DFT results

Co₃Rh (space group Pm3̄m, cubic) was studied in r²SCAN, where its computed VBM–CBM gap equals 0.00 eV.
Within rev-vdW-DF2, Ti₃VC₃N (space group R3m, rhombohedral) is found to have a density of states N(E) averaged over approximately E_F ± 0.2 eV of 0.347 states/eV per atom.
Within r²SCAN+rVV10, Ba₂ZrSeS₃ (space group Immm, orthorhombic) is found to have a hole effective mass along c of 0.53 m_0, a hole effective mass along b of 1.4 m_0 and a m_h* (∥ a) of 2.0 m_0.
Ca4SiGeO8 (space group F222) was studied in vdW-DF-cx (remark: doubtful: it includes the strain energy of another functional's geometry), where its formation energy per atom equals -2.97 eV per atom.
Within r²SCAN, Ta₁₄NbIr (space group Cmmm, orthorhombic) is found to have a hyperbolic bandwidth of 0.00 eV and an average imaginary part of the interband relative permittivity (800–2500 nm) of 34.
Within r²SCAN, Ti2NiRu (space group P4/mmm) is found to have a size of the Ni NMR quadrupolar coupling C_Q of 6.04 MHz, a highest-frequency Ni NQR line of 3.02 MHz, a main component V_zz of the EFG tensor at Ru of 0.84 ×10²¹ V/m², an asymmetry parameter η of the Ru EFG tensor of 0.00, a size of the Ru NMR quadrupolar coupling C_Q of 9.29 MHz and a highest-frequency Ru NQR line of 2.79 MHz.
RbTlInCl₃ (space group C2/m, monoclinic) was studied in HSE, where its computed VBM–CBM gap equals 2.01 eV.
Hf3FeN (space group Cmcm) was studied in r²SCAN, where its largest sphere-integrated spin magnetic moment equals 1.65 μ_B.
Mn₅Si₃O₁₂ (space group Ia3̄d, cubic) was studied in GGA-PBE (remark: in the listed cell's axes, as a mean over any domains of the calculated I4_1/acd structure), where its elastic tensor component C11 equals 209 GPa, its elastic tensor component C12 equals 98.9 GPa, its elastic tensor component C13 equals 98.9 GPa, its elastic tensor component C33 equals 209 GPa, its elastic tensor component C44 equals 41.8 GPa and its elastic tensor component C66 equals 41.8 GPa.
Within r²SCAN, Li3Sc(BO3)2 (space group P21/c) (at 300 K) is found to have a lattice thermal conductivity of 5.5 W/(m·K), a lattice thermal conductivity κ_pure of isotopically pure material of 5.6 W/(m·K), a lattice thermal conductivity at a crystallite size of 100 nm of 4.0 W/(m·K), a lattice thermal diffusivity of 2.0 mm²/s, a volumetric heat capacity at constant volume of 2.77 MJ/(m³ K) and a specific-heat-weighted anharmonic phonon linewidth in percent of frequency of 2.8.
Within HSE, interstitial Ga in Ga7AlAs8 (space group F-43m) (remark: further charges may be stable) is found to have a (1+/0) thermodynamic transition level above the valence band edge of 1.46 eV and a (1+/0) thermodynamic transition level below the conduction band edge of 0.00 eV.
Ac₂O₂Se (space group P3̄m1, trigonal) was studied in r²SCAN+rVV10, where its mean atomic volume equals 22.9 Å3/atom.
Within HSE, HfMoN₂ (space group P312, trigonal) is found to have a mean atomic volume of 10.8 Å3/atom.
Within r²SCAN, Zr₅Sb (space group Cmmm, orthorhombic) is found to have a CIELAB lightness L* of 77, an a* of -1, a CIELAB b* of -2 and a chroma (C*_ab) of 2.
LaRu₃B₂ (space group P6/mmm, hexagonal) was studied in r²SCAN, where its ∂P_a/∂T at constant strain at 300 K equals 6.2 MPa/K, its b-axis thermal pressure coefficient at 300 K equals 6.2 MPa/K and its c-axis thermal pressure coefficient at 300 K equals 5.4 MPa/K.
An interstitial H atom (Hᵢ) in Sr₂GaGeN (space group P2₁/m, monoclinic) (in the growth that favours it most) was studied in r²SCAN with HSE06 band edges, where its defect formation enthalpy with the Fermi energy at midgap equals 0.81 eV.
Bi12TiO20 (space group I23) was studied in r²SCAN, where its max. EO coefficient r_ij equals 5.48 pm/V, its largest EO figure of merit n³r equals 74.8 pm/V, its largest n³r divided by the dielectric constant along the field equals 1.80 pm/V and its RI equals 2.389. When it is measured, the refractive index is 2.58 (single crystal, at 633 nm).
Cs₂K₂Cd₃O₅ (space group P1̄, triclinic) was studied in r²SCAN, where its energy above hull (E_hull) equals 0.0 meV atom⁻¹, its atomisation energy per atom equals 2.99 eV per atom and its density ρ equals 5.18 g cm⁻³.
CB electrons in spinel Zr₃N₄ was studied in HSE06 + SOC, where its thermopower at 600 K for a doping level of 1e+18 cm⁻³ equals -516 μV K⁻¹, its thermopower at 600 K for a doping level of 1e+19 cm⁻³ equals -320 μV K⁻¹ and its thermopower at 600 K for a doping level of 1e+20 cm⁻³ equals -143 μV K⁻¹.
Within r²SCAN+rVV10, CaMo₂O₅(SeO₃)₂ (space group P1̄, triclinic) is found to have a mean atoms-in-molecules (AIM) charge on Ca of 1.68 e, a mean atoms-in-molecules (AIM) charge on Mo of 2.80 e, a mean atoms-in-molecules (AIM) charge on Se of 2.12 e and a mean atoms-in-molecules (AIM) charge on O of -1.05 e.
Within r²SCAN+rVV10 with HSE06 band edges, Pnma Sr2Si(010) on Pnma SnSe(100) is found to have a hole barrier from the film into the substrate of 0.41 eV and an electron barrier from the substrate into the film of 0.22 eV.
GeSiB38As38 (space group P1) was studied in HSE, where its total magnetic moment per atom equals 0.00 Bohr magnetons per atom.
Within r²SCAN, Li2SrIn2Ge2 (space group R-3m) is found to have a density ρ of 5.11 g cm⁻³, an energy relative to competing phases of 14 meV atom⁻¹, an atomisation energy per atom of 2.97 eV per atom and a Fermi-level density of states of 0.10 per eV per atom.
Sc₂Ta₃C₄ (space group C2/m, monoclinic) was studied in r²SCAN, where its computed VBM–CBM gap equals 0.00 eV.